InO2H in Pmn2_1 / strained cells' levels (r²SCAN, without spin-orbit coupling) / hole deformation potential Ξh: 1.9 eV
CaZrN2 in R-3m / strained cells' levels (r²SCAN, without spin-orbit coupling) / hole deformation potential Ξh: 3.5 eV
GaIn3P4 in P-43m / strained cells' levels (r²SCAN, without spin-orbit coupling) / hole deformation potential Ξh: 1.9 eV